## BaGeTeO6 (P-6c2), Ni on Te's site
HSE06 results
remark: further charges may be stable
(1+/0) defect level above the top of the valence band: 0.85 eV
(1+/0) defect level below the bottom of the conduction band: 4.10 eV
(0/1-) defect level above the top of the valence band: 1.39 eV
(0/1-) defect level below the bottom of the conduction band: 3.56 eV
(1-/2-) defect level above the top of the valence band: 2.12 eV
(1-/2-) defect level below the bottom of the conduction band: 2.82 eV

## Sr2Bi2O7 (No. 74), Sr self-interstitial (Sr_i)
r²SCAN with HSE06 band edges results
remark: further charges may be stable
(2+/1+) defect level above the top of the valence band: 1.62 eV
(2+/1+) defect level below the bottom of the conduction band: 0.05 eV
(1+/0) defect level below the bottom of the conduction band: 0.01 eV

## chalcopyrite BeSiAs2, Be self-interstitial (Be_i)
r²SCAN with HSE06 band edges results
(2+/1+) defect level above the top of the valence band: 0.68 eV
(2+/1+) defect level below the bottom of the conduction band: 0.98 eV
(1+/0) defect level above the top of the valence band: 1.14 eV
(1+/0) defect level below the bottom of the conduction band: 0.52 eV

## Bi2Si2O7 (No. 12), interstitial H (H_i)
DD-RSH-CAM results
(1+/1-) defect level above the top of the valence band: 3.48 eV
(1+/1-) defect level below the bottom of the conduction band: 1.04 eV

## α-silicon nitride, Cr-for-Si substitution (Cr_Si), crystallographic site 6c, frac. coords. [0.08, 0.51, 0]
HSE06 results
(1+/0) defect level above the top of the valence band: 0.37 eV
(1+/0) defect level below the bottom of the conduction band: 5.77 eV
(0/1-) defect level above the top of the valence band: 2.95 eV
(0/1-) defect level below the bottom of the conduction band: 3.19 eV
(1-/2-) defect level above the top of the valence band: 4.57 eV
(1-/2-) defect level below the bottom of the conduction band: 1.57 eV

## ordered Cd0.8Zn0.2Se (No. 160), Se-on-Zn antisite (Se_Zn)
DD-RSH-CAM results
(2+/1+) defect level above the top of the valence band: 0.24 eV
(2+/1+) defect level below the bottom of the conduction band: 1.84 eV
(1+/0) defect level above the top of the valence band: 0.61 eV
(1+/0) defect level below the bottom of the conduction band: 1.47 eV
(0/1-) defect level above the top of the valence band: 2.03 eV
(0/1-) defect level below the bottom of the conduction band: 0.05 eV

## Al7BN8 (Cm), B on Al's site, site 2a at 0.52 0 0.0
HSE06 results
(2+/1+) defect level above the top of the valence band: 0.09 eV
(2+/1+) defect level below the bottom of the conduction band: 4.97 eV
(1+/0) defect level above the top of the valence band: 0.86 eV
(1+/0) defect level below the bottom of the conduction band: 4.19 eV

## zinc rhodium oxide (No. 227), F-for-O substitution (F_O)
r²SCAN with HSE06 band edges results
(1+/0) defect level above the top of the valence band: 2.03 eV
(1+/0) defect level below the bottom of the conduction band: 0.87 eV
(0/1-) defect level above the top of the valence band: 2.53 eV
(0/1-) defect level below the bottom of the conduction band: 0.37 eV

## molybdenum sulfide selenide (No. 164), Se-on-Mo antisite (Se_Mo)
DD-RSH-CAM results
(0/1-) defect level above the top of the valence band: 0.62 eV
(0/1-) defect level below the bottom of the conduction band: 0.65 eV

## MgCd2Se2S (No. 36), N-for-Se substitution (N_Se)
DD-RSH-CAM results
remark: further charges may be stable
(0/1-) defect level above the top of the valence band: 1.11 eV
(0/1-) defect level below the bottom of the conduction band: 2.02 eV

## YCuSe2 (No. 10), Mg-for-Cu substitution (Mg_Cu)
HSE06 results
remark: further charges may be stable
(1+/0) defect level above the top of the valence band: 1.58 eV
(1+/0) defect level below the bottom of the conduction band: 0.02 eV

## ilmenite-type MgSnO3 (R-3), Mn on Sn's site
r²SCAN with HSE06 band edges results
(2+/1+) defect level above the top of the valence band: 0.36 eV
(2+/1+) defect level below the bottom of the conduction band: 4.15 eV
(1+/0) defect level above the top of the valence band: 0.91 eV
(1+/0) defect level below the bottom of the conduction band: 3.61 eV
(0/1-) defect level above the top of the valence band: 3.79 eV
(0/1-) defect level below the bottom of the conduction band: 0.73 eV

## Cs3Y(PO4)2 (P21), interstitial H
DD-RSH-CAM results
(1+/1-) defect level above the top of the valence band: 6.11 eV
(1+/1-) defect level below the bottom of the conduction band: 2.71 eV

## a-Hf33.33O66.67 (at.%), interstitial Cu (Cu_i), site average
HSE06 results
remark: this method failed its lab check; a learned potential made the glass
(3+/2+) defect level above the top of the valence band: 0.71 eV
(3+/2+) defect level below the bottom of the conduction band: 4.91 eV
(2+/1+) defect level above the top of the valence band: 2.04 eV
(2+/1+) defect level below the bottom of the conduction band: 3.58 eV
(1+/0) defect level above the top of the valence band: 4.84 eV
(1+/0) defect level below the bottom of the conduction band: 0.78 eV

## 4H-SiC (P63mc), interstitial Co
r²SCAN with HSE06 band edges results
(0/1-) defect level above the top of the valence band: 1.84 eV
(0/1-) defect level below the bottom of the conduction band: 1.30 eV

## In2Se2S (No. 12), Mg-for-In substitution (Mg_In), 4i position, fractional coordinates 0.34, 0, -0.0
DD-RSH-CAM results
remark: further charges may be stable; The perfect crystal gains by a distortion that a defect or a carrier set off in another calculation, so it is probably unstable at 0 K, and these numbers are for the undistorted form
(3+/1+) defect level above the top of the valence band: 0.42 eV
(3+/1+) defect level below the bottom of the conduction band: 1.94 eV
(1+/1-) defect level above the top of the valence band: 0.67 eV
(1+/1-) defect level below the bottom of the conduction band: 1.69 eV

## GaVO4 (C2/m), V on Ga's site
HSE06 results
remark: further charges may be stable
(2+/0) defect level above the top of the valence band: 2.10 eV
(2+/0) defect level below the bottom of the conduction band: 1.61 eV
(0/1-) defect level above the top of the valence band: 2.89 eV
(0/1-) defect level below the bottom of the conduction band: 0.82 eV

## strontium scandate (No. 62), interstitial H (H_i)
HSE06 results
(1+/1-) defect level above the top of the valence band: 4.09 eV
(1+/1-) defect level below the bottom of the conduction band: 1.07 eV

## Ti3O3N2 (No. 63), S-for-N substitution (S_N)
r²SCAN with HSE06 band edges results
remark: further charges may be stable
(1+/0) defect level above the top of the valence band: 2.72 eV
(1+/0) defect level below the bottom of the conduction band: 0.01 eV

## bismuth oxyselenide (No. 15), Se vacancy defect (Vac_Se)
HSE06 results
remark: further charges may be stable; From another starting structure this defect rearranged the whole cell, so a lower form exists, its energies are upper limits, and its levels may be wrong
(2+/1+) defect level above the top of the valence band: 1.61 eV
(2+/1+) defect level below the bottom of the conduction band: 0.00 eV
(1+/0) defect level above the top of the valence band: 1.61 eV
(1+/0) defect level below the bottom of the conduction band: 0.00 eV

## SrAgAsO4 (No. 63), interstitial H (H_i)
r²SCAN with HSE06 band edges results
(1+/1-) defect level above the top of the valence band: 2.77 eV
(1+/1-) defect level below the bottom of the conduction band: 0.35 eV

## AgGa2AsSe2 (I-4m2), Sr on Ag's site
HSE06 results
(1+/0) defect level above the top of the valence band: 0.90 eV
(1+/0) defect level below the bottom of the conduction band: 0.01 eV

## Li5La5Si4N12 (No. 117), Li vacancy defect (Vac_Li), 8i position, fractional coordinates 0.12, 0.29, 0.14
r²SCAN with HSE06 band edges results
remark: further charges may be stable
(0/1-) defect level above the top of the valence band: 0.56 eV
(0/1-) defect level below the bottom of the conduction band: 2.97 eV

## Zn3Se2S (Cc), F on S's site
r²SCAN with HSE06 band edges results
(1+/1-) defect level above the top of the valence band: 2.11 eV
(1+/1-) defect level below the bottom of the conduction band: 0.56 eV

## paratellurite (tellurium dioxide), O self-interstitial (O_i)
r²SCAN with HSE06 band edges results
remark: further charges may be stable
(0/2-) defect level above the top of the valence band: 1.69 eV
(0/2-) defect level below the bottom of the conduction band: 2.47 eV

## alpha-quartz SiO2 (P3221), B on Si's site next to interstitial Na
PBE0 results
(1+/0) defect level above the top of the valence band: 1.44 eV

## NaDySe2 (No. 166), Dy vacancy defect (Vac_Dy)
r²SCAN+rVV10 with HSE06 band edges results
remark: further charges may be stable; 4f levels left out
(2-/3-) defect level above the top of the valence band: 1.20 eV
(2-/3-) defect level below the bottom of the conduction band: 1.42 eV

## barium indate (No. 46), O vacancy defect (Vac_O), crystallographic site 8c, frac. coords. [0.01, 0.75, 0.25]
HSE06 results
remark: further charges may be stable
(2+/1+) defect level above the top of the valence band: 1.84 eV
(2+/1+) defect level below the bottom of the conduction band: 0.35 eV

## HgBeS2 (No. 33), Hg-on-S antisite (Hg_S), Wyckoff position 4a (0.11, 0.16, 0.6)
r²SCAN with HSE06 band edges results
(0/1-) defect level above the top of the valence band: 2.49 eV
(0/1-) defect level below the bottom of the conduction band: 0.08 eV
(1-/2-) defect level above the top of the valence band: 2.55 eV
(1-/2-) defect level below the bottom of the conduction band: 0.03 eV

## Ca2MgAs2 (No. 36), La-for-Ca substitution (La_Ca), Wyckoff position 4a (0, 0.2, 0.34)
DD-RSH-CAM results
(1+/0) defect level above the top of the valence band: 2.07 eV
(1+/0) defect level below the bottom of the conduction band: 0.02 eV

## Sr3Mg2Cu2As4 (No. 164), interstitial H (H_i)
HSE06 results
(0/1-) defect level above the top of the valence band: 0.02 eV
(0/1-) defect level below the bottom of the conduction band: 0.98 eV

## a-Y40O60 (at.%), Hf-for-Y substitution (Hf_Y), site average
HSE06 results
remark: this method failed its lab check; a learned potential made the glass; the carrier often lies away from the defect
(1+/0) defect level above the top of the valence band: 4.59 eV
(1+/0) defect level below the bottom of the conduction band: 0.61 eV
(0/1-) defect level above the top of the valence band: 4.68 eV
(0/1-) defect level below the bottom of the conduction band: 0.51 eV
(1+/1-) defect level above the top of the valence band: 4.64 eV
(1+/1-) defect level below the bottom of the conduction band: 0.56 eV